Computed values

crystal  space group  functional  linear birefringence  real part of the refractive index
Sr3Sc4O9  R3  r²SCANh, of the electrons alone, at long wavelengths  0.041  1.955
Sr2GaSbO6  I4/m  r²SCANh, of the electrons alone, at long wavelengths  0.007  1.945
InAlO3  P63/mmc  r²SCAN, of the electrons alone, at long wavelengths  0.064  1.904
BaTe2  I4/mcm  HSE06, of the electrons alone, at long wavelengths  0.513  2.649